Calculated properties

| formula | symmetry | method | lattice mismatch strain with Ni(111) for the best simple match that retains symmetry [%] |
|---|---|---|---|
| Co3Mn2Si | P6_3/mmc, #194 | r2SCAN | 4.5 |